PBEsol gives orthorhombic AlCo4RuSi4 (space group #38) a unit cell volume of 220.6 Å³ and a number of atoms in the cell of 20.
r2SCAN predicts that rhombohedral Ta2MgB6 (space group #166) has a unit-cell volume (hexagonal axes) of 244.9 Å³ and a number of formula units Z of 3.